crystal & theory & minimum distance across the interface d_min [Å] \\
\hline
NiAs-type RhTe(101̄0) on a tetragonal NbP(001) substrate & r2SCAN+rVV10 & 2.44 \\